Calculated properties

* CaMnGe3 [No. 194]: DFT (r2SCAN) magnetic polarization J 0.32 T, spin polarization at the Fermi level 36 %
* ZnMnTiS4 [No. 74]: DFT (r2SCAN) largest on-site spin moment (sphere-integrated) 4.08 Bohr magnetons, average spin splitting within 1 eV below the valence band maximum 0.092 eV, splitting between spin-up and spin-down bands averaged over the bottom 1 eV of empty states 0.052 eV, max. current spin polarization P_max 29 %, total energy of the lowest non-AM ordering minus that of the lowest AM ordering 1.3 meV per magnetic atom
* CsNbB2O6 [No. 31], Ba_Cs center, growth conditions most conducive to defect formation: r2SCAN with HSE06 band edges (remark: further charges may be stable) defect formation energy at mid-gap -0.85 eV
* LaPd4Sn6 [No. 121], (001) slab, 5.0 Å thick: DFT (r2SCAN) calculated bandgap 0.00 eV
* β-Nb2C [P-31m]: v2-sregTM N(E) within ~0.4 eV of E_F 0.478 states/eV per atom
* Ti2AlN [No. 194], biaxial ε_∥ = +0.5%, (0001) plane: DFT (PBEsol) N(E) within ~0.2 eV of E_F 0.464 states/eV per atom, energy relative to the unstrained structure 0.638 meV/atom, ⟨σ_∥⟩ (tension positive) 1.690 GPa
* YScN2 [R-3m], (10-17) surface, ending in half a plane of Sc over N, from the bulk band edges: DFT (r2SCAN) surface electron affinity 2.52 eV
* InP, F_i center, growth conditions most conducive to defect formation: r2SCAN+rVV10 with HSE06 band edges (remark: further charges may be stable) defect formation energy at mid-gap 0.91 eV